Computed values

- HfBr2 (space group #194), temperature: 300: Boltzmann equation in r²SCAN+rVV10 lattice thermal conductivity (κxx + κyy + κzz)/3 at 300 K (r2SCAN, BTE) 18.18 W/(m K), lowest principal lattice thermal conductivity at 300 K from the phonon Boltzmann equation with r2SCAN force constants 1.30 W/(m K), ratio of maximum to minimum directional lattice thermal conductivity at 300 K from the Boltzmann transport equation with the r2SCAN functional 20.44, mean relative phonon linewidth at 300 K (BTE, r2SCAN) 0.43 %, relative coherence contribution to the lattice thermal conductivity at 300 K (BTE, r2SCAN) 0.14 %
- BiTa3Se6 (space group #193), temperature: 300: Boltzmann equation in r²SCAN lattice thermal conductivity (κxx + κyy + κzz)/3 at 300 K (r2SCAN, BTE) 3.68 W/(m K), lowest directional κL at 300 K (r2SCAN) 1.56 W/(m K), κL,max/κL,min (r2SCAN, 300 K) 3, mode-averaged phonon linewidth normalized by frequency at 300 K with the r2SCAN meta-GGA 1.0 %, relative coherence contribution to the lattice thermal conductivity at 300 K (BTE, r2SCAN) 2.56 %
- Mg4VO5 (space group #12), temperature: 300: Boltzmann equation in r²SCAN (remark: without scattering by spins) lattice thermal conductivity (κxx + κyy + κzz)/3 at 300 K (r2SCAN, BTE) 27.11 W/(m K), lowest directional κL at 300 K (r2SCAN) 20.93 W/(m K), κL,max/κL,min (r2SCAN, 300 K) 1.52
- CdBe2Se3 (space group #36), temperature: 300: Boltzmann equation in r²SCAN+rVV10 lattice thermal conductivity (κxx + κyy + κzz)/3 at 300 K (r2SCAN, BTE) 11.05 W/(m K), lowest principal lattice thermal conductivity at 300 K from the phonon Boltzmann equation with r2SCAN force constants 9.88 W/(m K), ratio of maximum to minimum directional lattice thermal conductivity at 300 K from the Boltzmann transport equation with the r2SCAN functional 1.25, mean relative phonon linewidth at 300 K (BTE, r2SCAN) 0.70 %, relative coherence contribution to the lattice thermal conductivity at 300 K (BTE, r2SCAN) 1.31 %